1. YTaIr [Imma]: r2SCAN states at the Fermi level per eV per atom of its element (Y 4d) 0.55, states at the Fermi level per eV per atom of its element (Ta 5d) 0.89, states at the Fermi level per eV per atom of its element (Ir 5d) 0.25
2. Ga3Ni5Si2 [Cmcm]: r2SCAN states at the Fermi level per eV per atom of its element (Ni 3d) 0.42, states at the Fermi level per eV per atom of its element (Ga 4s) 0.033, states at the Fermi level per eV per atom of its element (Ga 4p) 0.18, states at the Fermi level per eV per atom of its element (Si 3p) 0.21
3. MoPd4Ti5 [P4/mmm]: r2SCAN states at the Fermi level per eV per atom of its element (Ti 3d) 1.22, states at the Fermi level per eV per atom of its element (Mo 4d) 0.63, states at the Fermi level per eV per atom of its element (Pd 4d) 0.29
4. AuFePd6 [P4/mmm]: r2SCAN states at the Fermi level per eV per atom of its element (Fe 3d) 0.40, states at the Fermi level per eV per atom of its element (Pd 4d) 0.78, states at the Fermi level per eV per atom of its element (Au 5d) 0.22
5. Ag3Ga3Mg2 [Pmmm]: r2SCAN states at the Fermi level per eV per atom of its element (Ag 4d) 0.056, states at the Fermi level per eV per atom of its element (Ga 4s) 0.10, states at the Fermi level per eV per atom of its element (Ga 4p) 0.43
6. CoTiZn [Cmcm]: r2SCAN states at the Fermi level per eV per atom of its element (Ti 3d) 0.69, states at the Fermi level per eV per atom of its element (Co 3d) 0.48, states at the Fermi level per eV per atom of its element (Zn 3d) 0.015
7. Ba2Te3Y [C2/m]: r²SCAN+rVV10 states at the Fermi level per eV per atom of its element (Ba 5d) 0.50, states at the Fermi level per eV per atom of its element (Y 4d) 0.89, states at the Fermi level per eV per atom of its element (Te 5s) 0.002, states at the Fermi level per eV per atom of its element (Te 5p) 0.048
8. GeSeY2 [I4_1/amd]: r²SCAN+rVV10 states at the Fermi level per eV per atom of its element (Y 4d) 0.13, states at the Fermi level per eV per atom of its element (Ge 4s) 0.001, states at the Fermi level per eV per atom of its element (Ge 4p) 0.17, states at the Fermi level per eV per atom of its element (Se 4p) 0.036
9. GeLaZn2 [P4/mmm]: r2SCAN states at the Fermi level per eV per atom of its element (La 5d) 0.64, states at the Fermi level per eV per atom of its element (La 4f) 0.096, states at the Fermi level per eV per atom of its element (Zn 3d) 0.006, states at the Fermi level per eV per atom of its element (Ge 4s) 0.021, states at the Fermi level per eV per atom of its element (Ge 4p) 0.31
10. Ga4LaNiPd2 [R-3m]: r2SCAN states at the Fermi level per eV per atom of its element (La 5d) 0.85, states at the Fermi level per eV per atom of its element (La 4f) 0.085, states at the Fermi level per eV per atom of its element (Ni 3d) 0.69, states at the Fermi level per eV per atom of its element (Pd 4d) 0.23, states at the Fermi level per eV per atom of its element (Ga 4s) 0.038, states at the Fermi level per eV per atom of its element (Ga 4p) 0.33
11. GeS2Sc4Se [P2/m]: r2SCAN states at the Fermi level per eV per atom of its element (Sc 3d) 0.61, states at the Fermi level per eV per atom of its element (Ge 4s) 0.003, states at the Fermi level per eV per atom of its element (Ge 4p) 0.11, states at the Fermi level per eV per atom of its element (Se 4p) 0.065, states at the Fermi level per eV per atom of its element (S 3p) 0.049
12. CaO13P3Sn3 [P2_1/m]: r2SCAN states at the Fermi level per eV per atom of its element (Ca 3d) 0.003, states at the Fermi level per eV per atom of its element (Sn 5s) 0.16, states at the Fermi level per eV per atom of its element (Sn 5p) 0.020, states at the Fermi level per eV per atom of its element (P 3p) 0.005, states at the Fermi level per eV per atom of its element (O 2p) 0.025
13. Ag3Au8Pd [P-1]: r2SCAN states at the Fermi level per eV per atom of its element (Pd 4d) 0.31, states at the Fermi level per eV per atom of its element (Ag 4d) 0.045, states at the Fermi level per eV per atom of its element (Au 5d) 0.081
14. InPd3Ti2 [P-3m1]: r2SCAN states at the Fermi level per eV per atom of its element (Ti 3d) 1.72, states at the Fermi level per eV per atom of its element (Pd 4d) 0.29, states at the Fermi level per eV per atom of its element (In 5s) 0.034, states at the Fermi level per eV per atom of its element (In 5p) 0.42
15. Au6Ba12N [R-3]: r2SCAN states at the Fermi level per eV per atom of its element (Ba 5d) 0.77, states at the Fermi level per eV per atom of its element (Au 5d) 0.026, states at the Fermi level per eV per atom of its element (N 2p) 0.093
16. AlIr5Zr2 [Pbam]: r2SCAN states at the Fermi level per eV per atom of its element (Zr 4d) 0.14, states at the Fermi level per eV per atom of its element (Ir 5d) 0.63, states at the Fermi level per eV per atom of its element (Al 3p) 0.14